Calculated properties

Q: What does DFT-PBEsol give for a neutral Co-on-Ta antisite (16-fold site) in TaCo [P63/mmc] (36-atom cell)?
A: The near-Fermi-level density of states (DOS, window half-width ≈ 0.4 eV) is 1.138 states/eV per atom.

Task: estimate the r2SCAN+rVV10 result for a neutral platinum-site vacancy (V_Pt) (next to 3 Ni and 9 Pt) in Ni2Pt2Co [R3m, #160] (35-site supercell).
Answer: near-Fermi-level density of states (DOS, window half-width ≈ 0.4 eV) 0.963 states/eV per atom, spin polarization around the Fermi energy -60.54 %, M_tot per cell 29 μB and largest local spin magnetic moment μ_spin 2.143 μB

Task: estimate the r2SCAN+rVV10 result for CsSCN [Pnma, #62].
Answer: stiffness matrix element C11 21.1 GPa, stiffness matrix element C12 8.6 GPa, stiffness matrix element C13 18.0 GPa, stiffness matrix element C22 29.7 GPa, stiffness matrix element C23 7.0 GPa and stiffness matrix element C33 33.9 GPa

Task: estimate the DFT-HSE06 result for Ca2BiBr [R-3m] (-1% uniaxial strain along [0001]).
Answer: cell parameter a 4.650 Å, length of lattice vector c 21.31 Å, calculated density 4.607 g/cm³, average nearest-neighbor distance ⟨dNN⟩ 3.171 Å, shortest center-to-vertex distance in the Bi coordination polyhedron 3.120 Å and longest Bi bond length in the first coordination shell 3.120 Å

Q: What does DFT-HSE06 give for UThCu2N2Se2 [Pmma, #51]?
A: The net spin moment is 0.0 Bohr magnetons per atom.

Task: estimate the DFT-r2SCAN result for BaMg2RhZn [P4/mmm].
Answer: lightness (L*) 70, color coordinate a* -3, b* value 4 and metric chroma C*ab 5

Task: estimate the DFT-r2SCAN result for Be17Hf2 [R-3m, #166].
Answer: free-carrier plasma energy without interband screening 4.28 eV, position of the lowest plasmon resonance 19.14 eV, percentage of solar radiation absorbed by an opaque slab 44 %, visible light transmission (VLT) through a 10 nm film 24 %, energy width ΔE of the hyperbolic window 0.00 eV and average interband dielectric loss factor ε″ over the 800–2500 nm band 30

Q: What does r2SCAN+rVV10 give for Cs4CeY3Se8 [R-3m]?
A: The spin splitting between the valence band edges is 1.48 eV and the absolute difference between majority- and minority-spin CBM energies is 0.03 eV.

Q: What does DFT-r2SCAN give for InBa2O3Br [P4/nmm, #129]?
A: The stiffness matrix element C11 is 119 GPa, the stiffness matrix element C12 is 65.8 GPa, the stiffness matrix element C13 is 32.5 GPa, the stiffness matrix element C33 is 57.8 GPa, the stiffness matrix element C44 is 30.3 GPa and the stiffness matrix element C66 is 58.7 GPa.

Q: What does r2SCAN+rVV10 give for a niobium (100)/barium triselenide (001) junction (remark: this method failed a lab check: work of separation)?
A: The work of separation is 4.22 J/m2.

Q: What does DFT-r2SCAN give for CuRu5Ta2B2 [P4/mbm, #127]?
A: The main component Vzz of the EFG tensor at Ta is 10.5 ×10²¹ V/m², the Ta quadrupolar asymmetry parameter ηQ is 0.33, the magnitude of CQ(Ta) is 806 MHz, the highest-frequency Ta NQR line is 171 MHz, the main component Vzz of the EFG tensor at Cu is 0.40 ×10²¹ V/m² and the Cu quadrupolar asymmetry parameter ηQ is 0.00.

Task: estimate the r2SCANh result for Rb4K8SbAsBi2 [Imm2, #44].
Answer: calculated bandgap 0.6 eV

Q: What does DFT-r2SCAN give for AuTi2Zr [Ama2, #40]?
A: The distance between the nearest zirconium and titanium atoms is 2.59 Å, the Ti–Ti nearest-neighbor distance is 2.64 Å and the distance between the nearest titanium and gold atoms is 2.89 Å.

Q: What does r2SCAN+rVV10 with HSE06 band edges give for a film of magnesium titanate (01-12) on tellurium trioxide (01-12), lattice match 3?
A: The valence band lineup (MgTiO3 measured from TeO3) is 0.865 eV and the conduction band lineup (MgTiO3 measured from TeO3) is 2.98 eV.

Task: estimate the DFT-r2SCAN result for TiLiO2 [I41/amd, #141].
Answer: calculated density 4.18 g/cm³, signed distance to the hull of all other phases (positive above) -18 meV per atom, cohesive energy (E_coh) 5.86 eV per atom and D(EF) 0.26 per eV per atom
Measurements on TiLiO2 (Fm-3m) find a density of 3.8 g/cm³ (powder, cubic, disordered Li and Ti).

Q: What does DFT-r2SCAN give for Ti3V [Fm-3m]?
A: The electronic DOS at the Fermi energy is 0.90 per eV per atom.